Within r2SCAN+U, the (011) surface plane of barium nickel diphosphate (P2₁/c, no. 14) (on: cation) is found to have an adsorption energy of CO on a metal or metalloid ion of -0.64 eV and an adsorption energy of H2O on a metal or metalloid ion of -1.04 eV.